Compound  Symmetry  Case  Theory  Surface electron affinity χ [eV]
Sn₃(P₂O₇)₂(11-1) surface  P2₁/c  O termination above SnO, P and SnO, from the bulk band edges  DFT-HSE06  2.8
Ba₂AuP(110) surface  Fm-3m  film thickness 13.8 Å  r²SCAN+D3(BJ)-ATM+SOC  2.3
Mg3ZnTe4  P-43m  (100) surface, ending in half a plane of Mg over 2 Te, from the bulk band edges  r²SCAN+rVV10  4.6
Zn₅Te₄S(010) surface  Imm2  Te termination above Zn and ZnS, from the bulk band edges  DFT-HSE06  3.6
Pd₂OCl₂(001) surface  I4₁/amd  half a plane of Pd termination above Cl, from the bulk band edges  DFT-HSE06  5.6
InGaTe3  Cc  (010) surface, 19.2 Å film  r²SCAN+SOC  4.2
1:2 ordered perovskite Ba₃ZnTa₂O₉(10-10) surface  -  half a plane of BaZnO termination above 2 O, from the bulk band edges  DFT-r2SCAN  1.3
gamma-Li₃PO₄(100) surface  -  Li₂O₂ termination above PO, from the bulk band edges  DFT-r2SCAN  -0.1
Li₂CaI₄(110) surface  C2/m  film thickness 13.0 Å  DFT (LDA)  3.0
AgMg₂InSe₄(110) surface  I-42m  Mg₂Se₂ termination above AgInSe₂, from the bulk band edges  r²SCAN+rVV10  4.4
olivine-type CaYGaO₄(301) surface  Pnma  O termination above O and Ga, from the bulk band edges  DFT-HSE06  2.0
Pb₂O₃(001) surface  Pnma  film thickness 5.9 Å  WC  3.8
Pb5S2I6  C2/m  sheet, 2 layers  HSE12s  3.8
Ba₂LaNbO₆(001) surface  C2/m  half a plane of La termination above O, from the bulk band edges  DFT-HSE06  -0.8
AgHfO(PO₄)  C2/c  (11-1) surface, Ag termination above 2 O, from the bulk band edges  DFT-HSE06  3.2
Y₃CuSnS₇(11-20) surface  P6₃  half a plane of Cu₂Sn₂S₂ termination above YS₂, from the bulk band edges  DFT-r2SCAN  4.1